{"formula": "MgZn5Se6", "sg": "P3m1", "xc": "GLLB-SC", "hole effective mass (harmonic mean over directions) [m₀]": 0.377}
{"formula": "Na(CH4ON2)Cl·H2O", "sg": "C2", "xc": "r2SCAN+rVV10 and r2SCAN", "effective e33 along the optimum direction [C/m2]": 0.08, "square of the maximum thickness-mode electromechanical coupling factor [%]": 0.5, "largest effective e31 of a substrate-clamped film [C/m2]": 0.12, "energy harvesting figure of merit in the optimum orientation [GPa]": 0.34}
{"formula": "Sr3NiAg", "sg": "C2/m", "xc": "r2SCAN meta-GGA", "shortest Ni–Ni bond length [Å]": 2.26, "NN Sr–Ni separation [Å]": 2.88, "shortest Ag–Ag bond length [Å]": 2.92, "NN Sr–Ag separation [Å]": 3.26}
{"formula": "AlTaO4", "sg": "Pbcn", "case": "W on Ta's site", "xc": "DD-RSH-CAM", "E(1+/0) - E_VBM [eV]": 3.82, "E_CBM - E(1+/0) [eV]": 2.35, "E(0/1-) - E_VBM [eV]": 4.33, "E_CBM - E(0/1-) [eV]": 1.84, "E(1-/2-) - E_VBM [eV]": 5.40, "E_CBM - E(1-/2-) [eV]": 0.77}
{"formula": "CsKSnO3", "sg": "C2/c", "xc": "r2SCAN meta-GGA", "E_f [eV/atom]": -1.78}
{"formula": "NiSi(001) (Pnma) on SrTiO3(100) (Pm-3m)", "xc": "r2SCAN+rVV10", "remark": "this method failed a lab check: work of separation", "work of separation [J/m^2]": 1.66}
{"formula": "BeWN2", "sg": "P63mc", "case": "temperature: 300", "xc": "Boltzmann equation in r2SCAN", "r2SCAN direction-averaged lattice thermal conductivity κL at 300 K [W/mK]": 42.6, "lattice thermal conductivity along the least conductive direction at 300 K (BTE, r2SCAN) [W/mK]": 35.01, "κL,max/κL,min at 300 K (r2SCAN, BTE)": 1.32, "r2SCAN Boltzmann-equation mean phonon linewidth relative to frequency at 300 K [%]": 1.17, "off-diagonal share of the lattice thermal conductivity at 300 K from r2SCAN Boltzmann transport [%]": 0.29}
{"formula": "Tl2CuPdF6", "sg": "I4/mmm", "xc": "r2SCAN+U", "V/N [Å³ per atom]": 14.9}
{"formula": "silver tetrabromoaluminate", "sg": "P-42c", "xc": "HSE06 hybrid DFT", "calculated minimum vertical gap between the valence and conduction bands [eV]": 4.56, "calculated band gap in the presence of spin-orbit coupling [eV]": 4.35}
{"formula": "Li2(BF4)F", "sg": "I41/amd", "xc": "r2SCAN meta-GGA", "electron density-of-states effective mass [m₀]": 0.71, "Nc at 300 K [cm⁻³]": 1.5e+19, "energy difference between the first and second conduction bands [eV]": 2.87, "effective mass of a hole (m*h) [m₀]": 30, "m*_DOS,h [m₀]": 35, "hole effective density of states (Nv) at 300 K [cm⁻³]": 5.3e+21}
{"formula": "Y3Pd2PtSn3", "sg": "P-62m", "xc": "r2SCAN meta-GGA", "bulk resistivity times mean free path along the axis where the product is largest [×10⁻¹⁶ Ω m²]": 47.3}
{"formula": "BaSr2O3", "sg": "Immm", "xc": "WC", "effective mass of electrons [m₀]": 0.57}